Simulation summary

ZnHf4N3 in P63/mmc / r2SCAN / electrons per atom (filled shells, Zn 3d) 9.9 / band centre from the Fermi level (filled shells, Zn 3d) -6.88 eV / electrons per atom (filled shells, Hf 5d) 2.7 / band centre from the Fermi level (filled shells, Hf 5d) -3.60 eV / electrons per atom (filled shells, N 2p) 4.1 / band centre from the Fermi level (filled shells, N 2p) -5.82 eV